Computed values

Calculations on SrCaGe (space group Pnma) with r2SCAN yield a formation energy of -0.7 eV/atom. Calculations on Ca5In2Si2 (space group No. 64) with r2SCAN yield a unscreened plasma energy of free electrons of 2.20 eV, a least unscreened plasma energy over polarisations of 1.51 eV, a lowest plasmon of 11.88 eV, a sunlight absorbed by an opaque piece of 49 %, a daylight through a 10 nm film of 31 % and a width of hyperbolic range of 0.00 eV. With r²SCAN+U, we obtain for AgNiIrF6 (space group No. 163) a field gradient Vzz (F) of 12.7 ×10²¹ V/m² and a field gradient's asymmetry (F) of 0.91. With r²SCAN+rVV10, we obtain for La4Rh2I (space group No. 166) a permittivity at 633 nm (ε1) of 2.8 and a permittivity at 633 nm (ε2) of 10. With r2SCAN, we obtain for La2Ni3PtSb4 (space group No. 115) an electrons per atom (filled shells, La 5d) of 2.3, a band centre from the Fermi level (filled shells, La 5d) of -2.82 eV, an electrons per atom (filled shells, La 4f) of 0.2, a band centre from the Fermi level (filled shells, La 4f) of -1.82 eV, an electrons per atom (filled shells, Ni 3d) of 9.0 and a band centre from the Fermi level (filled shells, Ni 3d) of -1.94 eV. With r²SCAN+rVV10 shifted to the HSE06 gap, we obtain for ordered LaI0.5Cl2.5 (space group No. 6) a refractive index at long wavelengths of 1.97, an electronic permittivity of 3.89, a refractive index at 589 nm of 2.02, a birefringence at long wavelengths of 0.050, a birefringence at 589 nm of 0.056 and a Abbe number of 29. Calculations on Pt4CoCuAl6 (space group No. 139) (biaxially strained by -0.5% in the (001) plane) with PET-OMAD-S (machine-learned potential) yield an energy relative to the unstrained cell of 0.235 meV/atom and a mean in-plane stress, positive in tension of -0.523 GPa. With r2SCAN, we obtain for the (021) surface of Gd2Si4CN6 (space group P21/c) a surface energy of 2.1 J/m2. With PBEsol, we obtain for Pd2CuAl4 (space group P4/mmm) a volume of 15 Å³/atom. With r²SCAN+rVV10, we obtain for tetragonal Sn (101) on rhombohedral RbLuO2 (10-14), lattice match 3 (remark: this method failed a lab check: work of separation) a work of separation of 0.617 J/m². With r²SCAN+SOC, we obtain for RuAsTe (space group No. 14) (remark: The undoped crystal's own electrons and holes change the coefficient by 10 μV/K or more up to 10¹⁹ per cm³ at 900 K, and the second set's often at heavier doping and lower temperature too. Those values hang on the gap, and on giving electrons and holes the same relaxation time. r2SCAN usually makes a gap too narrow. HSE06 gives these bands a gap of 1.60 eV) a undoped conductivity over relaxation time (best conducting, 600 K) of 0.00046 ×10¹⁸ per Ω m s, a undoped conductivity over relaxation time (best conducting, 900 K) of 0.029 ×10¹⁸ per Ω m s, a undoped conductivity over relaxation time (second, 600 K) of 0.00036 ×10¹⁸ per Ω m s, a undoped conductivity over relaxation time (second, 900 K) of 0.022 ×10¹⁸ per Ω m s, a undoped conductivity over relaxation time (third, 600 K) of 0.00020 ×10¹⁸ per Ω m s and a undoped conductivity over relaxation time (third, 900 K) of 0.014 ×10¹⁸ per Ω m s. With r2SCAN, we obtain for W5Si3 on 3C-SiC(110) an interface energy of 2.82 J/m².